compound	theory	calculated band gap of the bottom layer [eV]	calculated band gap of the top layer [eV]
ZrNI/HfS₂ vdW heterojunction	HSE06 with r2SCAN's spin-orbit shift	2.007	1.168
SnS2 on HfS3	HSE06 with r2SCAN's spin-orbit shift	1.94	2.46
PtSSe/Mo₀.₂₅W₀.₇₅Te₂ vdW heterojunction	HSE06 with r2SCAN's spin-orbit shift	1.22	2.11